| formula | space group | method | lowest optical phonon frequency at Γ (imaginary shown as negative) [cm⁻¹] |
|---|---|---|---|
| MnRh<sub>2</sub>Ta | P4/mmm | PBEsol | 47.89 |